Simulation summary

r²SCAN predicts that NbSrAsO6 (space group P312, no. 149) (remark: signs depend on the cell's orientation) has an electro-optic coefficient r22 of -4.96 pm/V and an electro-optic coefficient r41 of -0.48 pm/V.

r²SCAN predicts that Al4Y4O11 (space group Pm, no. 6) (remark: signs depend on the cell's orientation) has an electro-optic coefficient r21 of 0.88 pm/V, an electro-optic coefficient r62 of -0.86 pm/V, an electro-optic coefficient r23 of -0.38 pm/V and an electro-optic coefficient r42 of 0.26 pm/V.